DFT results

At the DFT (PBEsol) level, tetragonal intermetallic W₂IrRh (space group No. 123) shows an entropy at 298.15 K of 137.52 J/(mol K).

At the r2SCAN meta-GGA level, MgHf4InN2 (space group P-6m2) shows an energy above the convex hull of 53 meV atom⁻¹, a cohesive energy of 5.93 eV/atom, a total density of states (TDOS) at E_F of 0.43 per eV per atom, a band value of the electronic specific heat coefficient of 8.16 mJ/(mol K²), a D_calc of 10.77 g/cm^3 and a DFT+SOC formation energy of -1.039 eV/atom.

At the r2SCAN meta-GGA level, LaCuGe (space group P-6m2) shows an energy above the convex hull of 23 meV atom⁻¹, a cohesive energy of 4.62 eV/atom, a total density of states (TDOS) at E_F of 0.45 per eV per atom, a band value of the electronic specific heat coefficient of 3.18 mJ/(mol K²) and a D_calc of 6.91 g/cm^3.

According to r2SCAN, harmonic, cubic hafnium dodecaboride (HfB12) (space group No. 225) (element: Hf) has a r2SCAN ratio of the top to the bottom of the first phonon gap (1 if gapless) of 1.75, a r2SCAN zero-point vibrational energy of 118.4 meV atom⁻¹, a r2SCAN vibrational entropy at 298 K of 130 J/(mol K), a mean vibration frequency of hafnium atoms with the r²SCAN meta-GGA of 83 cm^-1, a r²SCAN average force constant of hafnium of 79 N/m and a square root of the one-axis MSD of hafnium atoms at 0 K calculated with the r²SCAN functional of 0.0344 Å.